C19H14IN [P-1] by r2SCAN+rVV10 -> nitrogen electric field gradient (Vzz) -4.79 ×10²¹ V/m², N quadrupolar asymmetry parameter ηQ 0.19, absolute value of eQV_zz/h at the nitrogen nucleus 2.37 MHz, highest nuclear quadrupole resonance frequency of nitrogen 1.89 MHz, iodine electric field gradient (Vzz) 107 ×10²¹ V/m², I quadrupolar asymmetry parameter ηQ 0.14
BaAuIn2Si (barium gold indium silicide) [I4mm] by r2SCAN -> barium electric field gradient (Vzz) 7.56 ×10²¹ V/m², Ba quadrupolar asymmetry parameter ηQ 0.00, absolute value of eQV_zz/h at the barium nucleus 43.1 MHz, highest nuclear quadrupole resonance frequency of barium 21.6 MHz, indium electric field gradient (Vzz) -8.91 ×10²¹ V/m², In quadrupolar asymmetry parameter ηQ 0.92
BaOsF6 (barium osmium fluoride) [R-3] by r2SCAN -> barium electric field gradient (Vzz) 4.83 ×10²¹ V/m², Ba quadrupolar asymmetry parameter ηQ 0.00, absolute value of eQV_zz/h at the barium nucleus 27.6 MHz, highest nuclear quadrupole resonance frequency of barium 13.8 MHz, fluorine electric field gradient (Vzz) 13.3 ×10²¹ V/m², F quadrupolar asymmetry parameter ηQ 0.10
intermetallic ScNbRu2 [Pmma] by r2SCAN -> scandium electric field gradient (Vzz) -0.85 ×10²¹ V/m², Sc quadrupolar asymmetry parameter ηQ 0.42, absolute value of eQV_zz/h at the scandium nucleus 4.50 MHz, highest nuclear quadrupole resonance frequency of scandium 0.947 MHz, niobium electric field gradient (Vzz) 2.22 ×10²¹ V/m², Nb quadrupolar asymmetry parameter ηQ 0.10
NbSb3O8 [Pc] by r2SCAN -> niobium electric field gradient (Vzz) 8.81 ×10²¹ V/m², Nb quadrupolar asymmetry parameter ηQ 0.25, absolute value of eQV_zz/h at the niobium nucleus 68.2 MHz, highest nuclear quadrupole resonance frequency of niobium 11.3 MHz
Eu2GaO3F [P4/nmm] by r2SCAN -> gallium electric field gradient (Vzz) 3.61 ×10²¹ V/m², Ga quadrupolar asymmetry parameter ηQ 0.00, absolute value of eQV_zz/h at the gallium nucleus 14.9 MHz, highest nuclear quadrupole resonance frequency of gallium 7.46 MHz, fluorine electric field gradient (Vzz) -0.74 ×10²¹ V/m², F quadrupolar asymmetry parameter ηQ 0.00
intermetallic La2AgAu2 [P4/mbm] by r2SCAN -> lanthanum electric field gradient (Vzz) 3.58 ×10²¹ V/m², absolute value of eQV_zz/h at the lanthanum nucleus 17.8 MHz, highest nuclear quadrupole resonance frequency of lanthanum 3.82 MHz, silver electric field gradient (Vzz) 7.60 ×10²¹ V/m², Ag quadrupolar asymmetry parameter ηQ 0.00
La2PdSb2 (lanthanum palladium antimonide) [P63mc] by r2SCAN+rVV10 -> palladium electric field gradient (Vzz) 11.6 ×10²¹ V/m², Pd quadrupolar asymmetry parameter ηQ 0.00, absolute value of eQV_zz/h at the palladium nucleus 185 MHz, highest nuclear quadrupole resonance frequency of palladium 55.5 MHz
CsKSb2O4 [C2] by r2SCAN -> cesium electric field gradient (Vzz) 7.77 ×10²¹ V/m², Cs quadrupolar asymmetry parameter ηQ 0.45, absolute value of eQV_zz/h at the cesium nucleus 0.645 MHz, highest nuclear quadrupole resonance frequency of cesium 0.135 MHz, potassium electric field gradient (Vzz) -3.52 ×10²¹ V/m², K quadrupolar asymmetry parameter ηQ 0.45
TlInAt2 [R-3m] by r2SCAN+rVV10 -> astatine electric field gradient (Vzz) -0.115 ×10²¹ V/m², At quadrupolar asymmetry parameter ηQ 0.00
RbTlIn2Br4 (rubidium thallium indium bromide) [P2/m] by r2SCAN+rVV10 -> rubidium electric field gradient (Vzz) 0.34 ×10²¹ V/m², Rb quadrupolar asymmetry parameter ηQ 0.95, absolute value of eQV_zz/h at the rubidium nucleus 1.10 MHz, highest nuclear quadrupole resonance frequency of rubidium 0.630 MHz, thallium electric field gradient (Vzz) -0.58 ×10²¹ V/m², Tl quadrupolar asymmetry parameter ηQ 0.47
K2TeF6 [P31c] by r2SCAN -> tellurium electric field gradient (Vzz) -26.9 ×10²¹ V/m², Te quadrupolar asymmetry parameter ηQ 0.00